Computed values

Q: What does r2SCAN+U give for monoclinic NiSnSbO6 [No. 15]?
A: The electron mass (at 5° from [101]) is 4.6 m_e, the electron mass (at 21° from [10−1]) is 8.4 m_e and the electron mass (along b) is 16 m_e.

Q: What does DFT-r2SCAN give for tetragonal Ir4PdGa5 [No. 123]?
A: The resistivity times mean free path along worst axis is 17.4 ×10⁻¹⁶ Ω m².

Task: estimate the r2SCAN shifted to the HSE06 gap result for NaLaMgWO6 [C2/m].
Answer: refractive index at long wavelengths 2.05, electronic permittivity 4.19, refractive index at 589 nm 2.10, birefringence at long wavelengths 0.058, birefringence at 589 nm 0.066 and Abbe number 29

Task: estimate the r2SCAN with HSE06 band edges result for interstitial Zn in NaZnP [P4/nmm] (remark: further charges may be stable).
Answer: zero phonon line (hole capture at charge 0) 0.92 eV, relaxation energy (hole capture at charge 0) 0.26 eV, mean phonon energy (hole capture at charge 0) 27 meV, lower bound on the Huang Rhys factor (hole capture at charge 0) 9.3, classical barrier to nonradiative capture (hole capture at charge 0) 0.43 eV and emission peak if radiative (hole capture at charge 0) 0.66 eV

Q: What does DFT-r2SCAN give for HfFe4B4 [P42/nmc]?
A: The plasma frequency is 1.59 eV, the rms Fermi velocity is 1.76 ×10⁵ m/s, the resistivity times mean free path is 38.4 ×10⁻¹⁶ Ω m², the lowest plasma frequency is 1.17 eV, the highest plasma frequency is 1.76 eV and the resistivity times mean free path along best axis is 33.3 ×10⁻¹⁶ Ω m².

Task: estimate the DFT-r2SCAN result for hexagonal CaAuBi [No. 194] (at p = 4 GPa).
Answer: change in volume -7.577 %

Q: What does DFT-r2SCAN give for a neutral missing oxygen atom (v(O)) in orthorhombic Sr2LaTa3O11 [No. 71] (4j, frac. coords. 0.5 0 0.12, μ_O at the O-rich limit)?
A: The defect formation energy is 6.4 eV.

Task: estimate the r2SCAN+rVV10 with HSE06 band edges result for VRh3(100) (Pm-3m) on MgGeAs2(001) (I-42d) (remark: this method failed a lab check: a barrier's change between two metals on one substrate).
Answer: electron barrier 1.11 eV and hole barrier 0.40 eV

Q: What does DFT-HSE06 give for orthorhombic KAuO2 [No. 47]?
A: The computed least direct gap is 3.40 eV.

Q: What does DFT (LDA) give for rhombohedral Rb2LuGaCl6 [No. 148] (remark: doubtful: it includes the strain energy of another functional's geometry)?
A: The energy of formation is -2.0 eV per atom.

Q: What does r2SCAN+rVV10 give for monoclinic Rb2BaHgCl6 [No. 14]?
A: The energy above hull is 69 meV/atom, the cohesive energy is 3.29 eV/atom, the density is 3.75 g/cm³ and the formation energy with spin-orbit coupling is -2.034 eV/atom.

Q: What does DFT-r2SCAN give for tetragonal Ti2AuZn [No. 123]?
A: The log moment slope with log volume is 0.87 and the hydrostatic bulk modulus is 134 GPa.

Q: What does DFT-r2SCAN give for monoclinic IrSiSe [No. 14]?
A: The electron mass (along b) is 0.37 m_e, the electron mass (at 12° from the normal to the ab plane) is 0.48 m_e and the electron mass (at 12° from a) is 0.84 m_e.

Task: estimate the DFT-r2SCAN result for the (001) orthorhombic Ca2Ni3Ge2 surface [No. 51] (NM calculation).
Answer: surface energy 1.0 J/m²

Q: What does DFT-r2SCAN give for hexagonal YAuSi [No. 194]?
A: The field gradient Vzz (Y) is -0.39 ×10²¹ V/m², the field gradient's asymmetry (Y) is 0.00 and the field gradient's asymmetry (Si) is 0.00.

Q: What does SevenNet-l3i5 (machine-learned potential) give for TiMoHfO9 [P4mm] (remark: doubtful: it relaxed to a cell whose proportions differ from the given one's by over 8%)?
A: The lowest optical phonon at the zone centre (negative if imaginary) is -137.6 cm⁻¹.

Q: What does DFT-r2SCAN give for monoclinic CuScS2 [No. 12]?
A: The hole Frohlich coupling is 0.752, the hole polaron binding is 31 meV and the mean longitudinal polar phonon is 41 meV.

Q: What does DFT-HSE06 give for monoclinic C9H3Co2FO6 [No. 15]?
A: The computed band gap is 4.3 eV.

Task: estimate the DFT-r2SCAN result for monoclinic Tb4N2Se3 [No. 12].
Answer: elastic constant (C11) 130 GPa, elastic constant (C12) 59.3 GPa, elastic constant (C13) 42.4 GPa, elastic constant (C22) 158 GPa, elastic constant (C23) 39.6 GPa and elastic constant (C33) 126 GPa

Q: What does PET-MAD-S 1.6 (machine-learned potential) give for Sr2AuZn [P21/m] (+1.5% biaxial strain in the (001) plane)?
A: The energy relative to the unstrained cell is 2.105 meV/atom and the mean in-plane stress, positive in tension is 0.733 GPa.

Task: estimate the r2SCAN+rVV10 result for monoclinic La4Sb2PN2 [No. 12].
Answer: interband ε2 (3 eV) 8.4 and interband ε2 (5 eV) 8.2

Q: What does DFT-r2SCAN give for tetragonal V2WMo5 [No. 139]?
A: The permittivity at 633 nm (ε1) is -2.4 and the permittivity at 633 nm (ε2) is 27.

Task: estimate the r2SCAN+rVV10 result for C15H22O2 [C2].
Answer: mean electron mass 10.00 electron masses

Q: What does r2SCAN+D3(BJ) give for monoclinic HfZrSTeSe2 [No. 6] ((100) biaxial strain, ε = -1.5%)?
A: The density of states within about 0.2 eV of the Fermi level is 0.068 states/eV per atom, the energy relative to the unstrained cell is 5.229 meV/atom and the mean in-plane stress, positive in tension is -2.030 GPa.